Q: What does r2SCAN meta-GGA give for Ti2Ta4Al3C3 in C2/c, #15?
A: The Ti-site Vzz is 1.72 ×10²¹ V/m², the ηQ(Ti) is 0.23, the absolute value of the nuclear quadrupole coupling constant of titanium is 10.3 MHz and the highest zero-field quadrupole resonance frequency of the Ti nuclei is 2.19 MHz.

Q: What does r2SCAN+rVV10 with HSE06 band edges give for NbPd3(001) (I4/mmm)/AlAs(110) (F-43m) (remark: this method failed a lab check: a barrier's change between two metals on one substrate)?
A: The electron Schottky barrier is 0.51 eV and the hole Schottky barrier is 1.47 eV.

Q: What does r2SCAN with spin–orbit coupling give for Ga4SnSb2Se in I-42m, #121 (remark: The undoped crystal's own electrons and holes change the coefficient by 10 μV/K or more up to 10¹⁹ per cm³ at 600 K and up to 10¹⁹ at 900 K, and the second set's often at heavier doping and lower temperature too. Those values, of which some even have their sign reversed, hang on the gap, and on giving electrons and holes the same relaxation time. r2SCAN usually makes a gap too narrow. HSE06 gives these bands a gap of 0.59 eV)?
A: The undoped a-axis Seebeck coefficient at 300 K is -337 μV/K, the undoped a-axis Seebeck coefficient at 600 K is -198 μV/K, the undoped a-axis Seebeck coefficient at 900 K is -153 μV/K, the Seebeck coefficient along c at zero doping and T = 300 K is -328 μV/K, the Seebeck coefficient along c at zero doping and T = 600 K is -198 μV/K and the Seebeck coefficient along c at zero doping and T = 900 K is -146 μV/K.

Q: What does DFT (PBEsol) give for Sr2Zn6In in P-3m1, #164?
A: The enthalpy of formation is -0.21 eV per atom.

Q: What does r2SCAN meta-GGA give for Y5TaRu6 in Immm, #71?
A: The bare Drude plasma energy is 5.41 eV, the minimum Drude plasma frequency over polarization directions is 5.15 eV, the lowest plasmon energy ħω_pl is 11.92 eV, the solar absorptance of an opaque sample is 44 %, the light transmittance τv of a 10 nm layer is 31 % and the width of the hyperbolic frequency range is 0.00 eV.

Q: What does r2SCAN meta-GGA give for TiIr2 in Cmmm, #65?
A: The K0 is 287 GPa.

Q: What does r2SCAN+rVV10 give for Cs3Pu2HfTe6 in C2/m?
A: The shortest Hf–Te distance is 2.93 angstrom, the shortest Pu–Te distance is 3.17 angstrom and the shortest Cs–Te distance is 3.72 angstrom.

Q: What does r2SCAN with spin–orbit coupling give for p-type carriers in RbZnBP2O8 in P-1, #2 (remark: The holes are so heavy that they may hop rather than move in bands, which the calculation assumes)?
A: The Seebeck coefficient S at T = 300 K and doping concentration 1e+18 cm⁻³ is 790 μV/K, the Seebeck coefficient S at T = 300 K and doping concentration 1e+19 cm⁻³ is 591 μV/K, the Seebeck coefficient S at T = 300 K and doping concentration 1e+20 cm⁻³ is 393 μV/K and the Seebeck coefficient S at T = 300 K and doping concentration 1e+21 cm⁻³ is 194 μV/K.

Task: estimate the r2SCAN meta-GGA result for η-Ti3Zn3O.
Answer: C_abs/V of a small sphere in water (400–700 nm) 14 μm²/μm³ and C_abs/V of a small sphere in water (700–1350 nm) 5.8 μm²/μm³

Task: estimate the rev-vdW-DF2 result for Ga2Si4O11 in P-1, #2 (in the unit cell of Al2Si4O11).
Answer: me* 0.49 mₑ

Q: What does HSE06 hybrid DFT give for C11H14N4O7 in P-1, #2?
A: The theoretical band gap is 2.80 eV.

Q: What does r2SCAN meta-GGA give for CeHoEr2N4 in P2/m?
A: The m_Ce without the Ho and Er 4f moments is 0.46 μ_B.

Q: What does r2SCAN meta-GGA give for Sr6GeO8 (100) in Fm-3m, #225 (top layer O, then Sr4O2, from the bulk band edges)?
A: The surface IP is 3.64 eV.

Task: estimate the r2SCAN meta-GGA result for LiAlTe2 in I-42d.
Answer: K0 30 GPa

Q: What does DFT (PBEsol) give for Al4PAs3 in P-4m2?
A: The static dielectric constant is 11.3.

Q: What does r2SCAN meta-GGA give for dehydrated K-natrolite (K2Al2Si3O10) (remark: signs depend on the cell's orientation)?
A: The piezoelectric matrix element e15 (stress-charge form) is 0.46 C m⁻², the piezoelectric matrix element e24 (stress-charge form) is -0.04 C m⁻², the piezoelectric matrix element e31 (stress-charge form) is 0.00 C m⁻², the piezoelectric matrix element e32 (stress-charge form) is 0.30 C m⁻² and the piezoelectric matrix element e33 (stress-charge form) is 0.94 C m⁻².